Computed values

Q: What does DFT (PBEsol) give for YLuH2O2S2 (Pm)?
A: The effective mass of electrons is 1.47 m_e.

Q: What does r2SCAN+rVV10 give for the Se5S(0 2 1) surface (C2/c)?
A: The surface formation energy is 0.19 J m-2.

Q: What does r2SCAN+rVV10 with HSE06 band edges give for V(S) in stibnite-type Bi2S3 (4c (0.21, 0.25, 0.31)) (remark: further charges may be stable)?
A: The (+2/0) thermodynamic transition level above the valence band edge is 1.55 eV and the (+2/0) thermodynamic transition level below the conduction band edge is 0.44 eV.

Task: estimate the r2SCAN meta-GGA result for Sr2Pd6GaP (R-3m).
Answer: absolute value of the nuclear quadrupole coupling constant of gallium 70.0 MHz, maximum gallium nuclear quadrupole resonance (NQR) frequency 35.0 MHz, EFG Vzz (P) 2.78 ×10²¹ V/m² and (Vxx − Vyy)/Vzz at the P site 0.00